First-principles data

Tc5Si3 in I4/mcm, tetragonal
functional: r²SCAN, intrinsic part, bands filled at 300 K
spin Hall conductivity in r2SCAN with the spin along its own flow: 1 ħ/e S/cm
spin Hall conductivity in r2SCAN: -12 ħ/e S/cm

PaUTi in P-3m1, trigonal
functional: r²SCAN, intrinsic part, bands filled at 300 K
spin Hall conductivity in r2SCAN with the spin along its own flow: 519 ħ/e S/cm
spin Hall conductivity in r2SCAN: -163 ħ/e S/cm